CdLi6Cl8 (space group Fm-3m, no. 225) by MACE-MPA-0 (machine-learned potential) -> cell volume (60 atoms) 1145 Å³, volume per atom 19.08 Å³